Task: estimate the SevenNet-0 (machine-learned potential) result for NiCo3W3NbGe4 in #6.
Answer: unit cell volume (12 atoms) 166.4 Å³

Task: estimate the r²SCAN+rVV10 result for GaSr2Se4 in #14.
Answer: cell volume 1527 Å³ and number of formula units Z 8

Task: estimate the PET-MAD-S 1.6 (machine-learned potential) result for RhBa4AsBr2 in #10.
Answer: cell volume (8 atoms) 293.4 Å³ and volume per atom 36.67 Å³

Task: estimate the HSE06 result for GaCuSeTe in #24.
Answer: volume of the conventional unit cell (Z = 4) 396.9 Å³

Task: estimate the revPBE+D3 result for NaIn(TeO3)2 in Pbca.
Answer: volume of the conventional unit cell (80 atoms) 1204 Å³

Q: What does r²SCAN+U give for orthorhombic AlFeO3?
A: The cell volume (Z = 8) is 395.6 Å³ and the volume per atom is 9.890 Å³.

Q: What does r2SCAN give for In2PAs in #115?
A: The cell volume is 108.3 Å³, the number of formula units Z is 1 and the volume per atom is 27.08 Å³.

Task: estimate the PBEsol result for H2CdTiO4 in #6.
Answer: cell volume V 75.52 Å³, number of atoms in the cell 8 and volume per atom 9.440 Å³

Q: What does r2SCAN give for CoZrHf in #70?
A: The cell volume is 869.8 Å³ and the number of formula units Z is 16.

Task: estimate the PET-OMat-S (machine-learned potential) result for BiAuSr in #187.
Answer: cell volume 93.91 Å³, number of formula units Z 1 and volume per atom 31.30 Å³

Task: estimate the PBEsol result for NbAlF8 in #38.
Answer: conventional cell volume 284.4 Å³ and number of atoms in the cell 20

Q: What does PET-OMat-S (machine-learned potential) give for HgZnCd2Te4 in #6?
A: The unit cell volume is 277.5 Å³ and the number of formula units Z is 1.

Task: estimate the HSE06+D3(BJ) result for Re4S3Se5 in P3m1.
Answer: unit cell volume 209.2 Å³ and number of formula units Z 1

Q: What does optB88-vdW give for GaInI6 in #5?
A: The unit cell volume is 629.2 Å³ and the number of formula units Z is 2.

Q: What does SOGGA give for CdHg4Se2Te3 in #44?
A: The unit cell volume (20 atoms) is 634.7 Å³.

Task: estimate the r2SCAN result for Ag2TlPBr6 in R-3.
Answer: unit-cell volume (hexagonal axes, 30 atoms) 948.3 Å³

Task: estimate the r2SCAN result for NbNaKF6 in #15.
Answer: unit cell volume (Z = 4) 621.0 Å³

Task: estimate the BEEF-vdW result for Ta2TiSiC4 in #156.
Answer: conventional cell volume (Z = 1) 104.2 Å³

Q: What does r2SCAN give for Au3Ag8 in #12?
A: The volume of the conventional unit cell (Z = 2) is 381.5 Å³.

Q: What does HSE06+D3 give for SnTeS4 in #1?
A: The cell volume (24 atoms) is 598.4 Å³.

Q: What does PBEsol give for Tl2O in R-3m?
A: The conventional cell volume (hexagonal axes) is 404.6 Å³ and the number of atoms in the cell is 18.

Task: estimate the r²SCANh result for double perovskite MoZnBa2O6.
Answer: unit cell volume 529.6 Å³ and number of formula units Z 4

Q: What does PET-MAD-S 1.6 (machine-learned potential) give for ZrHfN2 in #187?
A: The unit cell volume is 188.5 Å³ and the number of formula units Z is 4.

Q: What does r²SCAN+rVV10 give for Cs2TlIn2 in I4/mmm?
A: The cell volume V is 784.4 Å³, the number of formula units Z is 4 and the volume per atom is 39.22 Å³.

Q: What does r2SCAN give for RhIrPd in P-3m1?
A: The volume of the conventional unit cell (Z = 2) is 85.56 Å³.

Q: What does PBE give for alpha-tantalum hemicarbide in #164?
A: The conventional cell volume (3 atoms) is 41.83 Å³.

Q: What does r²SCAN+rVV10 give for LuRb3P2 in #72?
A: The volume of the unit cell is 852.0 Å³ and the number of atoms in the cell is 24.

Q: What does PET-MAD-S 1.6 (machine-learned potential) give for LaKFr2I6 in #225?
A: The unit cell volume is 2218 Å³ and the number of formula units Z is 4.

Q: What does MS2 give for Ga2Cd3Sr in #191?
A: The volume of the unit cell (6 atoms) is 140.0 Å³.

Task: estimate the r2SCAN result for C11b niobium disilicide.
Answer: cell volume V (Z = 2) 87.78 Å³ and volume per atom 14.63 Å³

Q: What does SevenNet-0 (machine-learned potential) give for CrBaF6 in #148?
A: The conventional cell volume (hexagonal axes, 24 atoms) is 477.7 Å³ and the volume per atom is 19.90 Å³.

Q: What does BEEF-vdW give for trinickel silicide in #221?
A: The cell volume V is 43.72 Å³ and the number of atoms in the cell is 4.